Simulation summary

AgCu2VSe4 in P-42m, at 300 K by r²SCAN => cubic forces at classical thermal displacements percent of harmonic 21, four phonon percent of heat carrying phonons scattering 18, tunnelling percent of conductivity 2
C12H14BrCuN2 in P-1, triclinic by r2SCAN+rVV10 => elastic constant (C45) 2.3 GPa, elastic constant (C46) -3.6 GPa, elastic constant (C56) -1.4 GPa
Co1 Ni1 in Pmmn, orthorhombic by r2SCAN with spin–orbit coupling => spin magnetisation 1.42 T [experiment: Co1 Ni1 (Fm-3m): saturation moment per atom 1.2 μB (extrapolated to 0 K and infinite field, magnetic induction)]
Bi2 Fe1 O6 in C2/c, monoclinic by r²SCAN => density 7.72 g/cm³, energy above competing phases 67 meV/atom, cohesive energy 4.06 eV/atom